First-principles data

Ga3LuO6 (No. 146) by PBE -> volume of the unit cell (hexagonal axes) 328.0 Å³, number of formula units Z 3
Ti2TaMo3 (No. 10) by EAM (force field) -> volume of the conventional unit cell 99.34 Å³, number of formula units Z 1
Ta4Mo5 (No. 139) by r²SCAN -> unit cell volume 298.3 Å³, number of atoms in the cell 18, volume per atom 16.57 Å³
LiAgBiNbO6 (R3) by PBEsol -> cell volume V (hexagonal axes, Z = 3) 363.2 Å³
titanium mononitride by LDA -> volume of the conventional unit cell (8 atoms) 72.75 Å³
Cd4Zn2SeSTe4 (No. 5) by PET-OMAD-S (machine-learned potential) -> unit cell volume 703.9 Å³, number of formula units Z 2
thortveitite-type copper(II) pyrophosphate by vdW-DF -> unit cell volume (Z = 2) 258.7 Å³
K2MnCrF7 (No. 74) by PBE+U -> cell volume V (44 atoms) 690.8 Å³
TaMo2 (Fmmm) by EAM (force field) -> unit-cell volume (Z = 4) 195.3 Å³
Al3S4 (No. 227) by r²SCAN -> conventional cell volume 1007 Å³, number of atoms in the cell 56
Al2TeSe (No. 160) by PBE+D3(BJ) -> volume of the conventional unit cell (hexagonal axes) 328.4 Å³, number of formula units Z 3, volume per atom 27.36 Å³
VCu3 (No. 221) by PBEsol -> conventional cell volume 49.22 Å³, number of formula units Z 1
double perovskite Ba2AgO6I by PBEsol -> unit-cell volume 596.5 Å³, number of formula units Z 4
CaAsH (No. 160) by MACE-MPA-0 (machine-learned potential) -> cell volume V (hexagonal axes) 177.4 Å³, number of formula units Z 3
Ta2Nb2Cr6CoNi (P2/m) by MACE-MPA-0 (machine-learned potential) -> unit-cell volume 164.2 Å³, number of atoms in the cell 12
HP-rubidium triborate by r²SCAN -> volume of the conventional unit cell 779.8 Å³, number of formula units Z 8
palladium tetrafluoride (No. 109) by BLYP -> unit cell volume (20 atoms) 265.4 Å³, volume per atom 13.27 Å³
LuSe2 (No. 71) by vdW-DF-cx -> volume of the conventional unit cell (12 atoms) 271.2 Å³
Rh5Ru (No. 123) by PET-OMAD-S (machine-learned potential) -> unit cell volume (6 atoms) 80.73 Å³
Cs2PbSnI5Cl (No. 47) by PET-OMat-S (machine-learned potential) -> unit cell volume (Z = 1) 491.7 Å³
AcSBr (No. 166) by r2SCAN+rVV10 -> cell volume (hexagonal axes, 18 atoms) 568.6 Å³
3R-calcium disilicide by LAK -> conventional cell volume (hexagonal axes) 202.7 Å³, number of atoms in the cell 9
manganese gallium nitride (No. 123) by PBEsol (remark: not the ground state; doubtful: the cells may be in different spin or electronic states, so their differences needn't come from the stated change) -> volume of the unit cell 52.23 Å³, number of atoms in the cell 5
CeNb2N4 (Pnma) by r²SCAN -> unit cell volume 339.1 Å³, number of formula units Z 4, volume per atom 12.11 Å³